Simulation summary

DFT-PBE run on Co2 Fe1 Ni2 (I4/mmm) finished: magnetic moment = 7.16 μB per formula unit
GAM run on Co9 Ga2 Zn1 (P4/mmm) (remark: another spin order may be lower) finished: magnetic moment = 14.07 μB per formula unit
r2SCAN+rVV10 run on Ba6AgO2 (R-3) finished: magnetic moment = 1.58 μB per formula unit
DFT (r2SCAN) run on As4 Mg4 Pd5 (P-43m) finished: magnetic moment = 0.00 μB per formula unit
DFT (r2SCAN) run on Sc8Ag (I4/mmm) finished: magnetic moment = 1.62 μB per formula unit
PBEsol+SOC run on Cr1 Mn2 Pt1 (P4/mmm) (remark: doubtful) finished: magnetic moment = 1.90 μB per formula unit
DFT (r2SCAN) run on Zr7Sn2N6 (P-3m1) (remark: the magnetic order is undecided) finished: magnetic moment = 0.59 μB per formula unit
DFT (r2SCAN) run on Co6 Ge1 Si1 (P4/mmm) finished: magnetic moment = 8.89 μB per formula unit
DFT (r2SCAN) run on As2 Ca5 Si1 (Cmcm) finished: magnetic moment = 0.00 μB per formula unit
WC run on Cu3Sn4O12 (Im-3) finished: magnetic moment = 0.99 μB per formula unit
RPBE run on MnCoTe2 (P-3m1) finished: magnetic moment = 5.89 μB per formula unit
DFT (r2SCAN) run on Co3 Pd2 Ru1 (R3m) (remark: the magnetic order is undecided) finished: magnetic moment = 1.49 μB per formula unit